Nb3Li (Pm-3n) was studied in r2SCAN, where its ΔE_f equals 0.39 eV/atom.